## ordered InSb0.125As0.875(110) surface (No. 216)
r2SCAN+rVV10 results
surface energy: 0.7 J/m2

## MnP-type NiSi(011) surface, no spin
PBEsol results
surface energy: 1.9 J/m2

## NaGaTe2(301) surface (No. 140)
r2SCAN+rVV10 results
surface energy: 0.4 J/m2

## K2Zn3SiP4(001) surface (No. 72)
r2SCAN results
surface energy: 0.3 J/m2

## LiSr6Mg23(100) surface (No. 225), another cut
r2SCAN results
surface energy: 0.7 J/m2

## CuSn2(100) surface (No. 62), 5.3 Å film
HSEsol results
remark: doubtful: it includes the strain energy of another functional's geometry
surface energy: 0.6 J/m2

## Tl2MnSnCl6(10-10) surface (No. 148), 8.6 Å film
HISS results
remark: not the ground state; doubtful: it includes the strain energy of another functional's geometry
surface energy: 0.1 J/m2

## YScIr (P-62m), (10-10) surface, 6.1 Å film
vdW-DF-C09 results
remark: doubtful: it includes the strain energy of another functional's geometry
surface energy: 1.7 J/m2

## HfSnTe3 (Fddd), (110) surface
r2SCAN results
surface energy: 0.2 J/m2

## Nb2W2Mo3(100) surface (No. 12), 14.9 Å film
HSE03+SOC results
remark: doubtful: it includes the strain energy of another functional's geometry
surface energy: 3.4 J/m2

## hcp Ca (P63/mmc), (0001) surface, 16.0 Å film
MEAM (force field) results
surface energy: 0.4 J/m2

## LaCrGe3 (P63/mmc), (0001) surface, ending in half a plane of Cr over LaGe3 and Cr
r2SCAN results
surface energy: 1.0 J/m2

## SrLaNb2O3N3(021) surface (No. 6)
r2SCAN results
surface energy: 1.3 J/m2

## Mn(N2H4)(SO4) (No. 56), (101) face
r2SCAN results
surface energy: 0.4 J/m2

## Cs5TlSc2(BO3)4 (P-1), (001) surface
r2SCAN results
surface energy: 0.2 J/m2

## Cu10Hg3Zn2Ge5S20(20-1) surface (No. 5)
r2SCAN results
surface energy: 0.5 J/m2

## BaCa2Te3(10-10) surface (No. 164), half a layer of BaTe termination above CaTe
r2SCAN+rVV10 results
surface energy: 0.8 J/m2

## Hf2ZrO (Cc), (001) surface
r2SCAN results
surface energy: 2.0 J/m2

## ScTiNiSi2(20-1) surface (No. 12), no spin
r2SCAN results
surface energy: 1.5 J/m2

## Sr2SiS4(011) surface (No. 4)
r2SCAN results
surface energy: 0.3 J/m2

## chalcopyrite ZnGeSb2(111) surface
r2SCAN+rVV10 results
remark: may be polar
surface energy: 0.8 J/m2

## Nb2B3(131) surface (No. 63), B termination above B and Nb
r2SCAN results
surface energy: 2.6 J/m2

## MgNiSiO4 (Imma), (001) surface
r2SCAN+U results
remark: may be polar
surface energy: 2.4 J/m2

## Y3AgN (Pm-3m), (310) surface
r2SCAN results
remark: perhaps lowered by a distortion
surface energy: 1.2 J/m2

## In2GeS(101) surface (No. 122)
r2SCAN+rVV10 results
surface energy: 0.8 J/m2

## ZrAg2In(110) surface (No. 99), 9.0 Å film
r2SCAN results
surface energy: 1.2 J/m2

## Ti4Cr2InGe(100) surface (No. 115)
r2SCAN results
surface energy: 1.7 J/m2

## Zr5ZnPb3(11-22) surface (No. 193)
r2SCAN results
surface energy: 1.5 J/m2

## Ni4Al5S(001) surface (No. 139), no spin
r2SCAN results
surface energy: 0.0 J/m2

## Sr2SnS5 (P21212), (110) surface
r2SCAN results
remark: may be polar
surface energy: 0.6 J/m2

## HfTi2N2(103) surface (No. 71)
r2SCAN results
surface energy: 1.8 J/m2

## AgCu2Sc3Se6(11-6) surface (No. 10)
r2SCAN results
surface energy: 0.4 J/m2